Cs2SnCl4I2 in I4/mmm by BEEF-vdW => unit cell volume 720.6 Å³, number of formula units Z 2
hexagonal Be in P6_3/mmc by PET-MAD-S 1.6 (machine-learned potential) => cell volume V (2 atoms) 15.94 Å³, volume per atom 7.969 Å³
CaAl4O7 in C2/c by r2SCAN meta-GGA => unit-cell volume 596.2 Å³, number of atoms in the cell 48, volume per atom 12.42 Å³
K3Ce3CdS8 in C2/m by r2SCAN+rVV10 => unit cell volume (Z = 2) 851.1 Å³
LaPdMnGe2 in I-4m2 by DFT (PBEsol) => unit cell volume (Z = 2) 186.9 Å³
orthorhombic AgZr2F11 in Ibam by r2SCAN meta-GGA => cell volume 830.5 Å³, number of formula units Z 4
monoclinic Mg2ZrTiO6 in C2/m by r2SCAN+D3(BJ)-ATM => unit cell volume 218.1 Å³, number of atoms in the cell 20
trigonal BeHgZn6S8 in P3m1 by DFT (PBEsol) => conventional cell volume (Z = 1) 308.7 Å³
orthorhombic Sr2RhPdSn4 in Amm2 by r2SCAN meta-GGA => unit cell volume 399.5 Å³, number of atoms in the cell 16
cubic PbBr4 in P-43m by r2SCAN+D3(BJ) => cell volume V (5 atoms) 180.7 Å³, volume per atom 36.13 Å³
hexagonal CrRuP in P-62m by DFT (PBE) => cell volume V (9 atoms) 118.5 Å³, volume per atom 13.17 Å³
orthorhombic CsYZnSe3 in Cmcm by r2SCAN+rVV10 => unit cell volume (Z = 4) 710.9 Å³, volume per atom 29.62 Å³
tetragonal TaAlN in P4/nmm by DFT (PBE) => cell volume (6 atoms) 80.15 Å³
W2TeS3 in R3m by r2SCAN+rVV10 => volume of the unit cell (hexagonal axes) 724.7 Å³, number of formula units Z 6, volume per atom 20.13 Å³
monoclinic Ge6SiC in Pm by GFN1-xTB (tight binding) => unit cell volume (8 atoms) 168.4 Å³
orthorhombic NaLiAc2O2Te2 in Pccm by r2SCAN+rVV10 => volume of the unit cell 387.0 Å³, number of formula units Z 2
trigonal SrLaAg2Pb2 in P-3m1 by HSE06 hybrid DFT => unit cell volume 172.9 Å³, number of formula units Z 1, volume per atom 28.81 Å³
orthorhombic HfTaGe in Ima2 by DFT (PBEsol) => volume of the conventional unit cell 210.1 Å³, number of atoms in the cell 12
antiperovskite Sr3SnO in Pm-3m by r2SCAN meta-GGA => unit-cell volume (5 atoms) 136.3 Å³
orthorhombic NiPtO4 in Cmmm by r2SCAN+U => unit cell volume (12 atoms) 125.2 Å³, volume per atom 10.43 Å³
tetragonal La2AgZn3Ga4 in P-4m2 by r2SCAN meta-GGA => unit cell volume (Z = 1) 199.1 Å³
PaOTe in P4/nmm by r2SCAN meta-GGA => unit cell volume (6 atoms) 139.9 Å³
rhombohedral Mg3SiO5 in R-3 by r2SCAN meta-GGA => unit cell volume (hexagonal axes) 657.2 Å³, number of atoms in the cell 54, volume per atom 12.17 Å³
tetragonal TiTaRu4Al2 in P4/mmm by PET-OMat-S (machine-learned potential) => cell volume V (Z = 1) 115.6 Å³
monoclinic VMo2S4 in C2/m by r2SCAN meta-GGA => cell volume 231.4 Å³, number of formula units Z 2, volume per atom 16.53 Å³
CuAgN2C2O2 in C2/m by HSE06+D3 => cell volume (16 atoms) 235.6 Å³
tetragonal HfSn2 in I4/mmm by DFT (PBEsol) => unit cell volume (Z = 2) 132.4 Å³
tetragonal LaVS4 in I4_1/a by SevenNet-0 (machine-learned potential) => unit cell volume (24 atoms) 571.2 Å³
MgGa2Te4 in P-42m by PET-MAD-S 1.6 (machine-learned potential) => conventional cell volume 227.2 Å³, number of formula units Z 1, volume per atom 32.46 Å³
Sn3GeSe8 in P2/m by PET-MAD-S 1.6+D3(BJ) (machine-learned potential) => volume of the unit cell 303.2 Å³, number of formula units Z 1
beta-BiF3 by DFT-LDA => cell volume V (Z = 4) 208.6 Å³
trigonal Au2AgIn2 in P3m1 by PBE+D3(BJ) => cell volume (Z = 2) 202.4 Å³, volume per atom 20.24 Å³